Crystal & Symmetry & Functional & Bulk modulus [GPa] \\
\hline
Ti₂Co₂NiCuIn₂ & P4̄m2, no. 115 & PBEsol & 162 \\